NiRhIr₄ (P4/mmm) by DFT (r2SCAN) → imaginary part of the interband dielectric function at 3 eV 16, imaginary part of the interband dielectric function at 5 eV 5.2
Rh₅Zn (Cmmm) by DFT (r2SCAN) → imaginary part of the interband dielectric function at 0.5 eV 213, imaginary part of the interband dielectric function at 0.75 eV 127, imaginary part of the interband dielectric function at 1 eV 90, imaginary part of the interband dielectric function at 1.25 eV 66, imaginary part of the interband dielectric function at 1.5 eV 50, imaginary part of the interband dielectric function at 2 eV 30
Ca2PtGe3 (Cm) by DFT (r2SCAN) → imaginary part of the interband dielectric function at 3 eV 15, imaginary part of the interband dielectric function at 5 eV 7.8
YSc₂Al₃ (P4/mmm) by DFT (r2SCAN) → imaginary part of the interband dielectric function at 0.5 eV 12, imaginary part of the interband dielectric function at 0.75 eV 16, imaginary part of the interband dielectric function at 1 eV 23, imaginary part of the interband dielectric function at 1.25 eV 29, imaginary part of the interband dielectric function at 1.5 eV 34, imaginary part of the interband dielectric function at 2 eV 29
Zr₃Pd₂CuAl₃ (P6̄2m) by DFT (r2SCAN) → imaginary part of the interband dielectric function at 0.5 eV 34, imaginary part of the interband dielectric function at 0.75 eV 53, imaginary part of the interband dielectric function at 1 eV 39, imaginary part of the interband dielectric function at 1.25 eV 31, imaginary part of the interband dielectric function at 1.5 eV 35, imaginary part of the interband dielectric function at 2 eV 25
Fe₂CoRh (P4/mmm) by DFT (r2SCAN) → imaginary part of the interband dielectric function at 0.5 eV 30, imaginary part of the interband dielectric function at 0.75 eV 12, imaginary part of the interband dielectric function at 1 eV 11, imaginary part of the interband dielectric function at 1.25 eV 20, imaginary part of the interband dielectric function at 1.5 eV 22, imaginary part of the interband dielectric function at 2 eV 20
La₄CoPt (C2/c) by DFT (r2SCAN) → imaginary part of the interband dielectric function at 3 eV 12, imaginary part of the interband dielectric function at 5 eV 8.0
La₃Rh₄In₇ (C2/m) by DFT (r2SCAN) → imaginary part of the interband dielectric function at 3 eV 11, imaginary part of the interband dielectric function at 5 eV 6.9
Ta₆NbMo₅ (Cmmm) by DFT (r2SCAN) → imaginary part of the interband dielectric function at 0.5 eV 69, imaginary part of the interband dielectric function at 0.75 eV 34, imaginary part of the interband dielectric function at 1 eV 25, imaginary part of the interband dielectric function at 1.25 eV 24, imaginary part of the interband dielectric function at 1.5 eV 22, imaginary part of the interband dielectric function at 2 eV 16
Sc₂ZrCu (P4/mmm) by DFT (r2SCAN) → imaginary part of the interband dielectric function at 3 eV 9.6, imaginary part of the interband dielectric function at 5 eV 6.6
Sc3CoNi2 (P4/mmm) by DFT (r2SCAN) → imaginary part of the interband dielectric function at 0.5 eV 13, imaginary part of the interband dielectric function at 0.75 eV 14, imaginary part of the interband dielectric function at 1 eV 17, imaginary part of the interband dielectric function at 1.25 eV 19, imaginary part of the interband dielectric function at 1.5 eV 13, imaginary part of the interband dielectric function at 2 eV 9.3
YPdSn₂ (P4/nmm) by DFT (r2SCAN) → imaginary part of the interband dielectric function at 0.5 eV 12, imaginary part of the interband dielectric function at 0.75 eV 13, imaginary part of the interband dielectric function at 1 eV 22, imaginary part of the interband dielectric function at 1.25 eV 19, imaginary part of the interband dielectric function at 1.5 eV 19, imaginary part of the interband dielectric function at 2 eV 19
RbZr₂Se₆ (Immm) by r²SCAN+rVV10 → imaginary part of the interband dielectric function at 0.5 eV 0.00, imaginary part of the interband dielectric function at 0.75 eV 0.14, imaginary part of the interband dielectric function at 1 eV 0.31, imaginary part of the interband dielectric function at 1.25 eV 0.79, imaginary part of the interband dielectric function at 1.5 eV 1.8, imaginary part of the interband dielectric function at 2 eV 3.6
Zr₂SiAsSe₂ (P4̄m2) by r²SCAN+rVV10 → imaginary part of the interband dielectric function at 0.5 eV 25, imaginary part of the interband dielectric function at 0.75 eV 12, imaginary part of the interband dielectric function at 1 eV 12, imaginary part of the interband dielectric function at 1.25 eV 13, imaginary part of the interband dielectric function at 1.5 eV 12, imaginary part of the interband dielectric function at 2 eV 12
Sc2TaCo3 (Cmmm) by DFT (r2SCAN) → imaginary part of the interband dielectric function at 3 eV 20, imaginary part of the interband dielectric function at 5 eV 12
Nb3C2 (Fddd) by DFT (r2SCAN) → imaginary part of the interband dielectric function at 0.5 eV 76, imaginary part of the interband dielectric function at 0.75 eV 38, imaginary part of the interband dielectric function at 1 eV 28, imaginary part of the interband dielectric function at 1.25 eV 27, imaginary part of the interband dielectric function at 1.5 eV 26, imaginary part of the interband dielectric function at 2 eV 22
MgHfIrPt (I4̄m2) by DFT (r2SCAN) → imaginary part of the interband dielectric function at 3 eV 11, imaginary part of the interband dielectric function at 5 eV 9.6
CoNi₂Pt (Pmm2) by DFT (r2SCAN) → imaginary part of the interband dielectric function at 0.5 eV 85, imaginary part of the interband dielectric function at 0.75 eV 63, imaginary part of the interband dielectric function at 1 eV 44, imaginary part of the interband dielectric function at 1.25 eV 40, imaginary part of the interband dielectric function at 1.5 eV 32, imaginary part of the interband dielectric function at 2 eV 26
FeNi₃Zn₂ (P4/mmm) by DFT (r2SCAN) → imaginary part of the interband dielectric function at 3 eV 11, imaginary part of the interband dielectric function at 5 eV 7.8
PtCu₃Au (C2/c) by DFT (r2SCAN) → imaginary part of the interband dielectric function at 3 eV 9.7, imaginary part of the interband dielectric function at 5 eV 5.5
Y2ZnGa (P4/mmm) by DFT (r2SCAN) → imaginary part of the interband dielectric function at 3 eV 15, imaginary part of the interband dielectric function at 5 eV 5.9
Co₃B (Cmcm) by DFT (r2SCAN) → imaginary part of the interband dielectric function at 3 eV 15, imaginary part of the interband dielectric function at 5 eV 7.2
CsPtUO₆ (Imma) by DFT (r2SCAN) → imaginary part of the interband dielectric function at 3 eV 5.2, imaginary part of the interband dielectric function at 5 eV 4.5
Sc₅GeS₅ (C2/m) by DFT (r2SCAN) → imaginary part of the interband dielectric function at 3 eV 6.8, imaginary part of the interband dielectric function at 5 eV 6.7